First-principles data

rhombohedral La1 Na3 S3 (space group R-3, rhombohedral) was studied in r2SCAN+rVV10, where its V/N equals 25.5 Å^3/atom.
hexagonal Mn1 Nb2 V3 (space group P63/mmc, hexagonal) was studied in r2SCAN with spin–orbit coupling, where its mL(V) with spins along the c direction equals -0.005 μ_B and its V orbital magnetic moment (spin quantization axis along a) equals -0.009 μ_B.
The Ge–Zr complex (Ge_Al–Zr_Al) in alpha-aluminium oxide was studied in HSE06 (remark: some electrons of Ge_Al–Zr_Al(-3) may be the host's own), where its ε(2-/3-) − Ev equals 7.93 eV and its Ec − ε(2-/3-) equals 0.17 eV.
Within r2SCAN, Pr2InGe2 (space group P4/mbm) is found to have a modulus of rigidity of 36.8 GPa, a Young modulus of 93.0 GPa, a transverse contraction ratio of 0.26, a volumetric mass density of 7.09 g cm⁻³, a B of 64.4 GPa and an elastic anisotropy index Aᵁ of 0.65.